Calculated properties

Q: What does anisotropic Eliashberg theory in r2SCAN give for Zr2TaC3 (space group #139)?
A: The Tc within anisotropic Migdal-Eliashberg theory at the r2SCAN level is 5.3 K.

Q: What does anisotropic Eliashberg theory in r2SCAN give for ThTl3 (space group #221)?
A: The Tc within anisotropic Migdal-Eliashberg theory at the r2SCAN level is 0.3 K.
In the lab, it shows a superconducting temperature of 0.87 K.